Computed values

formula  space group  functional  result
tetragonal Mo$_{2}$PtRh  I4/mmm, #139  DFT (PBEsol)  unit cell volume 116.5 Å³; number of atoms in the cell 8
monoclinic Sr$_{2}$Mo$_{6}$O(OH)$_{2}$S$_{5}$  P2$_{1}$/m, #11  DFT (PBEsol)  unit cell volume 649.1 Å³; number of formula units Z 2
triclinic Ba$_{7}$SrAs$_{16}$S$_{32}$  P1, #1  HSEsol  unit cell volume (56 atoms) 1465 Å³
Ba3GeO  Pnma  r²SCAN+D3(BJ)  unit cell volume (Z = 4) 611.3 Å³
RhSiSe  P21/c  DFT (r2SCAN)  unit cell volume 205.9 Å³; number of atoms in the cell 12
monoclinic Sc$_{2}$Co$_{2}$Sn$_{2}$C  C2/m, #12  DFT (r2SCAN)  unit cell volume 233.1 Å³; number of atoms in the cell 14
RuVMo2N2  Amm2  HISS  unit cell volume 135.8 Å³; number of formula units Z 2
HgBa2Ca2Cu3O8  P4/mmm  DFT (PBE)  unit cell volume (Z = 1) 247.9 Å³
monoclinic Sc$_{2}$Co$_{3}$Sn$_{2}$  Cm, #8  hybrid DFT (HSE06)  unit cell volume (Z = 2) 225.2 Å³
rhombohedral BeZn$_{3}$Te$_{3}$S  R3m, #160  DFT (r2SCAN)  unit cell volume (hexagonal axes, 24 atoms) 586.6 Å³
trigonal Ir$_{2}$Si$_{3}$  P$\bar{3}$m1, #164  DFT (LDA)  unit cell volume (Z = 1) 71.86 Å³
paraelectric SbSI  Pnma  rev-vdW-DF2  unit cell volume 361.0 Å³; number of formula units Z 4
monoclinic La$_{3}$Ru$_{2}$Ge$_{4}$  C2/m, #12  DFT (r2SCAN)  unit cell volume 403.4 Å³; number of atoms in the cell 18
monoclinic Zn$_{2}$Sn$_{2}$GeO$_{8}$  C2/m, #12  DFT (PBEsol)  unit cell volume (Z = 2) 324.2 Å³
RhO2  P42/mnm  PET-OMat-S (machine-learned potential)  unit cell volume 63.73 Å³; number of formula units Z 2
HfZrO$_{4}$  Pmmn, #59  DFT (PBE)  unit cell volume 136.6 Å³; number of atoms in the cell 12